Calculations on NaLa(CO3)2 in Pmc21 with HSE06 yield a calculated minimum vertical gap between the valence and conduction bands of 6.72 eV and a calculated band gap in the presence of spin-orbit coupling of 6.62 eV. Calculations on Zr₆Co₂Rh in Immm with r²SCAN yield an ε′(633 nm) of -0.27 and an imaginary part of the dielectric function at 633 nm of 27. Calculations on Nb₂MoRu in Fm3̄m with r²SCAN yield a B_0 of 241 GPa. Calculations on a (001)-oriented Si₃₉C₄₁ surface in C2 with r²SCAN yield a surface energy γ of 2.83 J m-2. Calculations on Ag2ZrAl in Fm-3m with r²SCAN yield a B_0 of 124 GPa. Calculations on CuPt₃O₈ in R3̄m with r2SCAN+U+rVV10 yield a total magnetic moment per atom of 0.00 Bohr magnetons per atom. Calculations on NbB₃ in C2/c with PBEsol yield a Δ_SC of 0.11 meV, a London magnetic penetration depth of 49 nm, a ξ of 780 nm, a phonon-enhanced Sommerfeld coefficient of 2.9 mJ/(K² mol of formula units), a D(E_F) including both spins of 0.22 per eV per atom and an unscreened plasma energy ħω_pl of 4.8 eV. Calculations on ordered MgCuSn₀.₅Ge₀.₅ in P4̄m2 with r²SCAN yield a lowest principal plasma energy of 6.46 eV, an intermediate principal plasma energy normalized to the largest of 1, a solar absorptivity of a planar surface of 31 %, a visible light transmittance of a film 10 nm thick of 78 %, a −Re(ε)/Im(ε) at a wavelength of 633 nm of 1.87 and an optical reflectance for 633 nm light of 68 %.